crystal; symmetry; method; remark; result
Mn1 O4 Se1; Cmcm; r2SCAN+U+rVV10; -; net moment per formula unit 0.00 μB
C4 Nb4 Ta1; I4/m; r2SCAN+rVV10; -; total spin moment 0.00 μB/formula unit
TiTaMoC3; Cmcm; r2SCAN; -; magnetic moment 0.00 μB/formula unit
KNO3; P6322; r2SCAN; -; net magnetic moment 0.00 μB per formula unit
Au1 Bi1 K2; Cmcm; PBE; -; total spin moment 0.00 μB/formula unit
Au6 Cu2 Hf1 Pa3; P6/mmm; r2SCAN; the magnetic order is undecided; net magnetic moment 3.30 μB/formula unit
As3 K2 Sb1 Te2; P2_1/m; r2SCAN+rVV10; -; magnetic moment per formula unit 0.00 μB
MgHf5TiNbCo7Sb8; R3m; r2SCAN; -; magnetic moment per formula unit 0.00 μB
ZrPtAl; P-62c; r2SCAN; -; magnetic moment 0.00 μB per formula unit
Cd3 Mg1 O4; Cmmm; r2SCAN; -; total spin moment 0.00 μB/formula unit
ScBi2FeO6; R3; LDA; not the ground state; net magnetic moment 5.0 μB/formula unit
Cs1 Nb3 O12 Se1 Te1; P6_3; r2SCAN; -; total magnetic moment 0.00 μB/formula unit
CoPt3Ni2; C2/m; HSE06; another spin order may be lower; magnetic moment 5.38 μB/formula unit
NiC2N2SeS; Cm; rVV10; another spin order may be lower; total spin moment 2.00 μB per formula unit
Ba3 Ca1 O20 Pd4 Tb8; I4; r2SCAN; 4f moments left out; net magnetic moment per f.u. 0.00 Bohr magnetons
Co1 Pd5; Cmmm; optB88-vdW; -; total spin moment 3.44 μB/formula unit
Ag1 Cs2 Cu2 F7; I4/mmm; r2SCAN; -; magnetic moment 0.00 μB per formula unit
Si4 Ti5; Pnma; r2SCAN; -; total spin moment 0.00 μB per formula unit
Sc2O2Se; P63/mmc; r2SCAN; -; total magnetic moment 0.00 μB per formula unit
P4 Pd4 Ti5; I4/m; r2SCAN; -; magnetic moment per formula unit 0.00 μB
Ba3 Ga1 Zn1; Amm2; rev-vdW-DF2; -; magnetic moment 0.00 μB per formula unit
YNiSi; P4/nmm; r2SCAN; -; magnetic moment 0.00 μB/formula unit
Ge1 O3 Sr2; P2_1/c; r2SCAN; -; total magnetization 0.00 μB per formula unit
N1 Na1 Zn1; P6_3mc; r2SCAN; -; magnetic moment 0.00 μB/formula unit